Within r²SCAN+rVV10, C26H38N6Ni (C2/m) is found to have an electric field gradient Vzz at Ni of -2.44 ×10²¹ V/m², a ηQ(Ni) of 0.46, a magnitude of e²qQ/h at the Ni site of 9.57 MHz and a highest pure quadrupole resonance frequency of nickel of 4.95 MHz.